Calculated properties

Formula  Space group  Theory  Shortest Cu–Au distance [Å]  Shortest Au–Sn distance [Å]
CuAu₆Sn  C2/m, #12  r²SCAN  2.62  2.82